DFT results

We ran r2SCAN on Ga2IrTi (Cmcm) and found that its ρ × λ (worst axis) is 28.7 ×10⁻¹⁶ Ω m².